## Sc3YZn4 in P4/mmm
r²SCAN results
closest Sc–Zn contact distance: 2.87 angstrom
closest Y–Zn contact distance: 3.01 angstrom

## Hf3S in Cmcm
r²SCAN results
closest Hf–S contact distance: 2.62 angstrom

## Cu3Ag in P63/mmc
r²SCAN results
Cu–Cu nearest-neighbor distance: 2.54 angstrom
closest Cu–Ag contact distance: 2.65 angstrom

## BaH2N2Sr3 in Cm
r²SCAN results
closest Sr–N contact distance: 2.58 angstrom
closest Ba–N contact distance: 2.67 angstrom
closest Sr–H contact distance: 2.73 angstrom

## IrLa2Si2 in C2/m
r²SCAN results
Si–Si nearest-neighbor distance: 2.40 angstrom
closest Ir–Si contact distance: 2.45 angstrom
closest La–Ir contact distance: 3.00 angstrom
closest La–Si contact distance: 3.05 angstrom

## F6MgMnNi in P-31c
r²SCAN+U results
closest Mg–F contact distance: 1.98 angstrom
closest Ni–F contact distance: 2.01 angstrom
closest Mn–F contact distance: 2.15 angstrom

## MnP2Rb2S6 in P2_1/c
r²SCAN+rVV10 results
closest P–S contact distance: 2.02 angstrom
closest Mn–S contact distance: 2.60 angstrom
closest Rb–S contact distance: 3.37 angstrom

## AlSc2Zn5 in Amm2
r²SCAN results
Zn–Zn nearest-neighbor distance: 2.65 angstrom
closest Zn–Al contact distance: 2.66 angstrom
closest Sc–Zn contact distance: 2.82 angstrom

## Ba3Ca8Sr2 in C2/m
r²SCAN results
Ca–Ca nearest-neighbor distance: 3.50 angstrom
closest Sr–Ca contact distance: 3.74 angstrom
closest Ba–Ca contact distance: 3.90 angstrom

## I3RbTi in P1
r²SCAN+U+rVV10 results
closest Ti–I contact distance: 2.91 angstrom
closest Rb–I contact distance: 3.67 angstrom

## Ca3EuI2N2 in P3m1
r²SCAN results
closest Ca–N contact distance: 2.50 angstrom
closest Eu–N contact distance: 2.56 angstrom
closest Ca–I contact distance: 3.27 angstrom

## beta-silver tetraiodomercurate
r²SCAN+rVV10 results
closest Ag–I contact distance: 2.82 angstrom
closest Hg–I contact distance: 2.82 angstrom

## Au2InMg3 in P4/mmm
r²SCAN results
closest Mg–Au contact distance: 2.81 angstrom
closest Mg–In contact distance: 3.17 angstrom

## AuGaBi3 in Ima2
r²SCAN+rVV10 results
closest Au–Ga contact distance: 2.49 angstrom
closest Ga–Bi contact distance: 2.76 angstrom
Bi–Bi nearest-neighbor distance: 3.10 angstrom

## VCo6Si in P4/mmm
r²SCAN results
Co–Co nearest-neighbor distance: 2.45 angstrom
closest Co–Si contact distance: 2.47 angstrom
closest V–Co contact distance: 2.47 angstrom

## NpO8PuY2 in Pmmm
r²SCAN results
closest Np–O contact distance: 2.17 angstrom
closest Pu–O contact distance: 2.30 angstrom
closest Y–O contact distance: 2.31 angstrom